r2SCAN predicts that NaCaLaRuO6 (space group Pc) has a maximum on-site magnetic moment of 1.06 μB, a net magnetization of 0.18 T, an absolute value of the spin polarization at EF of 100 % and an energy change from FM to the most stable non-FM ordering of 5 meV per magnetic atom.

r2SCAN gives Mn3LiTe4 (space group P-43m) a maximum on-site magnetic moment of 4.36 μB, a net magnetization of 0.66 T, an absolute value of the spin polarization at EF of 100 % and an energy change from FM to the most stable non-FM ordering of 11 meV per magnetic atom.

r2SCAN+U gives CoNi3Ca4Si8O24 (space group P2) a maximum on-site magnetic moment of 2.63 μB, a net magnetization of 0.03 T and an energy change from FM to the most stable non-FM ordering of -2 meV per magnetic atom.

r2SCAN+U gives FeSbO4 (space group P21/c) a maximum on-site magnetic moment of 4.03 μB, a net magnetization of 0.00 T and an energy change from FM to the most stable non-FM ordering of -80 meV per magnetic atom.

r2SCAN+rVV10 predicts that GaBi2O5 (space group Cmc21) has a maximum on-site magnetic moment of 0.20 μB, a net magnetization of 0.10 T, an absolute value of the spin polarization at EF of 82 % and an energy change from FM to the most stable non-FM ordering of 9 meV per magnetic atom.

r2SCAN+U predicts that Fe2Ni4O11 (space group R3m) has a maximum on-site magnetic moment of 3.85 μB, a net magnetization of 0.00 T and an energy change from FM to the most stable non-FM ordering of -106 meV per magnetic atom.

r2SCAN+U gives VMg3O4 (space group R-3m) a maximum on-site magnetic moment of 2.17 μB, a net magnetization of 0.00 T and an energy change from FM to the most stable non-FM ordering of -280 meV per magnetic atom.

r2SCAN gives Cr2Ge (space group I4/mmm) a maximum on-site magnetic moment of 3.21 μB, a net magnetization of 0.00 T and an absolute value of the spin polarization at EF of 0.00 %.